Calculated properties

compound, symmetry, theory, result
Cu₂TeCl₆, #148, HSE06+D3, unit cell volume (hexagonal axes) 684.0 Å³; number of atoms in the cell 27
CoPd₄Ni₂Cu, #99, DFT-r2SCAN, volume of the unit cell (Z = 1) 104.4 Å³; volume per atom 13.05 Å³
Cs₂ScInI₄Br₂, #2, SevenNet-l3i5 (machine-learned potential), volume of the conventional unit cell 450.7 Å³; number of atoms in the cell 10
Mg₃VRh₄, #123, MS1, unit-cell volume 114.1 Å³; number of atoms in the cell 8